First-principles data

Co<sub>4</sub>Y (space group I4/mmm); r2SCAN; magnetisation μ<sub>0M</sub>: 1.04 T; spin polarization P at the Fermi energy: -50 %
Ba<sub>2</sub>Cd<sub>3</sub>Ge (space group R-3m); AM05; D(E) averaged from about 0.2 eV below to about 0.2 eV above E<sub>F</sub>: 0.665 states/eV per atom